Calculated properties

Y2CoIr2Pd [C2/m, monoclinic]
functional: HSE
remark: not the ground state
magnetic moment: 2.46 μB/formula unit

Ba2MnN4 [Fmmm]
functional: N12
remark: doubtful; another spin order may be lower
net moment: 0.89 μB/formula unit

Gd2Mg2Ru [I4/mmm, tetragonal]
functional: r²SCAN
remark: the magnetic order is undecided
net magnetic moment: 14.43 μB per formula unit

La8Ni2V2O17 [C2, monoclinic]
functional: PBE+U
remark: another spin order may be lower
total magnetic moment: 8.00 μB per formula unit

Cu2SiTe2Se [Cmc2_1, orthorhombic]
functional: r²SCAN
net moment per formula unit: 0.00 μB

Rh3SnTe5 [P2/m, monoclinic]
functional: r²SCAN
net magnetic moment: 0.00 μB/formula unit

CoPdPt2 [P4/mmm, tetragonal]
functional: r²SCAN
magnetic moment per formula unit: 3.1 μB

SnTe2 [P-3m1, trigonal]
functional: rev-vdW-DF2
net moment: 0.00 μB/formula unit

Tm4AuN3 [Cmcm]
functional: r²SCAN
remark: 4f moments left out; the magnetic order is undecided
total spin moment per formula unit: 0.30 μB

hexagonal Ag2O [P-3m1, trigonal]
functional: r²SCAN+rVV10
remark: the magnetic order is undecided
total spin moment per formula unit: 0.35 μB

AmSI [R-3m, rhombohedral]
functional: r²SCAN+rVV10
magnetic moment per formula unit: 6.0 μB

mixed-valence perovskite CsAuI3
functional: r²SCAN+rVV10
total magnetic moment per formula unit: 0.00 μB

3R-TaS2 [R3m]
functional: vdW-DF-cx
net magnetic moment: 0.00 μB/formula unit

Co8Fe4Si3Ge [Pm-3m]
functional: r²SCAN-L
remark: another spin order may be lower
magnetic moment per formula unit: 23.28 μB

Pd8OsSe15 [R3, rhombohedral]
functional: r²SCAN+rVV10
magnetic moment: 0.00 μB per formula unit

ThSnN [P4/nmm, tetragonal]
functional: r²SCAN
magnetic moment: 0.00 μB per formula unit

ScIrAl2 [Fm-3m]
functional: r²SCAN+rVV10
magnetic moment: 0.00 μB/formula unit

MgHf2O5 [Cmcm, orthorhombic]
functional: HSE
magnetic moment per formula unit: 0.00 μB

Ce3MnBi5 [P6_3/mcm, hexagonal]
functional: r²SCAN+rVV10
net moment per formula unit: 6.79 μB

KTi2TaO6 [P4mm]
functional: GGA-PBE
remark: not the ground state
net magnetic moment: 1.38 μB/formula unit

Ba2CaCrO6 [Fm-3m, cubic]
functional: r²SCANh
total spin moment: 0.00 μB per formula unit

MnCoAl2 [P4/mmm, tetragonal]
functional: r²SCAN
magnetic moment: 2.54 μB/formula unit

PrYPt [Pnma, orthorhombic]
functional: GGA-PBEsol
remark: 4f moments left out
total spin moment per formula unit: 0.00 μB

PrPt2B [P6_222, hexagonal]
functional: GGA-PBE
remark: 4f moments left out
total moment μ_tot: 0.00 μB per formula unit